Crystal; Space group; Theory; Remark; Result
InGa2Al2As5; R3m; DFT (PBEsol); -; "unit-cell volume (hexagonal axes) 715.8 Å³; number of formula units Z 3"
LuHf4N5; I4/m; r2SCAN meta-GGA; -; "unit-cell volume 236.6 Å³; number of atoms in the cell 20"
TiSi6(BH4)4F24; C2; r2SCAN meta-GGA; -; "unit-cell volume 1356 Å³; number of formula units Z 2; volume per atom 13.29 Å³"
Nb2MoO6; P2/c; r2SCAN meta-GGA; -; "unit-cell volume 202.7 Å³; number of formula units Z 2; volume per atom 11.26 Å³"
Co2O2(SO4)·3H2O; P1; r²SCAN+rVV10; -; "unit-cell volume 340.6 Å³; number of atoms in the cell 36; volume per atom 9.460 Å³"
HfSiC2; P-4m2; DFT (PBE); -; unit-cell volume (Z = 1) 52.25 Å³
Re3Si; Pm-3n; HSE06 hybrid DFT; -; unit-cell volume (Z = 2) 112.1 Å³
CsRbPtI6; F-43m; DFT (PBEsol); -; unit-cell volume (Z = 4) 1410 Å³
Mg4P6N12S; I-43m; r2SCAN meta-GGA; -; "unit-cell volume 568.6 Å³; number of formula units Z 2"
Ag3AuIn8; Ibam; r2SCAN meta-GGA; -; unit-cell volume (Z = 4) 1076 Å³
Mn4FeRu3Ni4Ga4; P-43m; HSE06 hybrid DFT; doubtful; "unit-cell volume (Z = 1) 212.6 Å³; volume per atom 13.29 Å³"
6H-zinc sulfide; -; r2SCAN meta-GGA; -; "unit-cell volume 234.9 Å³; number of formula units Z 6; volume per atom 19.57 Å³"
Si3GeN4O2; P1; r2SCAN meta-GGA; -; "unit-cell volume 116.9 Å³; number of formula units Z 1; volume per atom 11.69 Å³"
YbNiIn2; Cmcm; r2SCAN meta-GGA; -; "unit-cell volume 331.5 Å³; number of atoms in the cell 16"
Y2ZrO5; Cmcm; r2SCAN meta-GGA; -; unit-cell volume (Z = 4) 449.6 Å³
tribarium silicate (Ba3SiO5); P-43m; r2SCAN meta-GGA; -; "unit-cell volume 165.3 Å³; number of atoms in the cell 9"
gallium tantalate (GaTaO4); Cmmm; DFT (PBEsol); -; "unit-cell volume 131.3 Å³; number of atoms in the cell 12"
LiCoCl3; Cmc21; rev-vdW-DF2; -; "unit-cell volume (Z = 4) 421.9 Å³; volume per atom 21.09 Å³"
Li2MgCl4; Cmmm; r2SCAN meta-GGA; -; "unit-cell volume 273.3 Å³; number of formula units Z 2"
FeTe2O5Br; P21/c; r²SCANh; -; "unit-cell volume 1224 Å³; number of formula units Z 8"
Cu4CoAl5; P4/mmm; DFT (PBEsol); -; unit-cell volume (10 atoms) 125.6 Å³
NaAlHfO4; I-4; r2SCAN meta-GGA; -; "unit-cell volume 225.9 Å³; number of formula units Z 2"
LaI5; P21/m; r²SCAN+rVV10; -; "unit-cell volume (Z = 2) 486.8 Å³; volume per atom 40.57 Å³"
GeSnO4; P21/m; DFT (PBEsol); -; "unit-cell volume 146.4 Å³; number of atoms in the cell 12"
Bi2InS4I; C2/m; r²SCAN+rVV10; -; "unit-cell volume 423.4 Å³; number of atoms in the cell 16; volume per atom 26.46 Å³"
Ba2AuAl2; R-3m; r²SCAN+SOC; -; "unit-cell volume (hexagonal axes) 521.4 Å³; number of atoms in the cell 15"
LaCeNiO4; I4mm; DFT (PBE); doubtful; "unit-cell volume (14 atoms) 184.1 Å³; volume per atom 13.15 Å³"
YSnGe; P63/mmc; r²SCAN+SOC; -; unit-cell volume (Z = 2) 148.6 Å³
K2NaLiTeSe; I212121; DFT-LDA; -; unit-cell volume (24 atoms) 662.0 Å³
BaCu2Al; R-3m; MS2; -; unit-cell volume (hexagonal axes, 12 atoms) 270.1 Å³
TaNb2N3; R32; DFT (PBEsol); -; "unit-cell volume (hexagonal axes, Z = 3) 191.1 Å³; volume per atom 10.62 Å³"
Pd6Cu3Sn; P21/m; r2SCAN meta-GGA; -; "unit-cell volume 288.8 Å³; number of formula units Z 2"